Calculated properties

Calculations on Rb2Y2ZrSe6 (C2/m, #12) with r2SCAN+rVV10 yield a mean Bader basin volume (Rb) of 28.9 Å³, a mean Bader basin volume (Y) of 15.1 Å³, a mean Bader basin volume (Zr) of 13.6 Å³ and a mean Bader basin volume (Se) of 38.1 Å³.
Calculations on RbK2GdNb2O8 (P-3m1, #164) with r2SCAN meta-GGA yield an energy above hull of 17 meV/atom, a cohesive energy of 5.82 eV/atom and a density of 4.14 g/cm³.
Calculations on Co5Ga (Cmmm, #65) with PBEsol+SOC yield a calculated band gap of 0.00 eV.
With Meep, on r2SCAN+rVV10, we obtain for SbTeSe4 (P2/m, #10) a wire-grid extinction ratio at 193 nm of 7.8 dB and a wire-grid transmittance at 193 nm of 27 %.
Calculations on GaO (Immm, #71) with r2SCAN meta-GGA yield a static dielectric constant of 15.2.
Calculations on InVF6 (Fm-3m, #225) with r2SCAN+U yield a magnetisation of 0.18 T.
With r2SCAN meta-GGA, we obtain for Ca4Au9Al13 (P-6m2, #187) an absorption of a small sphere in water (400 to 700 nm) of 21 μm²/μm³ and an absorption of a small sphere in water (700 to 1350 nm) of 3.6 μm²/μm³.
Calculations on a B_{i} center in amorphous Hf12.5Al25O62.5 with HSE06 hybrid DFT (remark: this method missed its lab check; a learned potential made the glass) yield a standard deviation over sites of the vertical level above valence band (charge +2 to +3) of 0.15 eV, a standard deviation over sites of the vertical level above valence band (charge +2 to +1) of 0.23 eV and a standard deviation over sites of the vertical level above valence band (charge +1 to +2) of 0.60 eV.
With MACE-MPA-0+D3(BJ) (machine-learned potential), we obtain for AlPOSe3 (P1) a lowest optical phonon at the zone centre (negative if imaginary) of 54.99 cm⁻¹.
With r2SCAN meta-GGA, we obtain for Y2Ni12P7 (P-3) a plasma frequency of 2.47 eV, a rms Fermi velocity of 2.36 ×10⁵ m/s, a resistivity times mean free path of 20.7 ×10⁻¹⁶ Ω m², a lowest plasma frequency of 1.86 eV, a highest plasma frequency of 3.38 eV and a resistivity times mean free path along best axis of 11.8 ×10⁻¹⁶ Ω m².
With r2SCAN meta-GGA, we obtain for IrPtGa4 (I41/amd, #141) a plasma frequency of 6.39 eV, a rms Fermi velocity of 8.04 ×10⁵ m/s, a resistivity times mean free path of 10.5 ×10⁻¹⁶ Ω m², a lowest plasma frequency of 6.36 eV, a highest plasma frequency of 6.40 eV and a resistivity times mean free path along best axis of 10.1 ×10⁻¹⁶ Ω m².
With r2SCAN+rVV10, we obtain for amorphous Zr51Si49 oxide (remark: a learned potential made the glass) a Cahill-Pohl minimum thermal conductivity at 300 K of 1.0 W/(m K), a Cahill-Pohl minimum thermal conductivity at high temperature of 1.2 W/(m K), a longitudinal speed of sound of 5.52 km/s and a transverse speed of sound of 3.13 km/s.